{"compound": "trigonal Ga4P2AsSb", "space_group": "P3m1", "system": "+1.5% (0001) biaxial strain", "method": "GFN1-xTB (tight binding)", "volume [Å³ per atom]": 24.9}
{"compound": "tetragonal Cu2ZrY", "space_group": "P4/mmm", "method": "DFT (r2SCAN)", "net moment [μB per atom]": 0.00}
{"compound": "monoclinic PtSn2S6", "space_group": "C2/m", "system": "2D sheet, 1-layer", "method": "r²SCAN+rVV10", "hole mass (harmonic mean over directions) [m_e]": 0.504}
{"compound": "Ca2MnWO6", "space_group": "P21/c", "system": "(010) surface, ending in O over O", "method": "r²SCAN+U", "outer atoms move out from slab middle (O) [Å]": -0.13}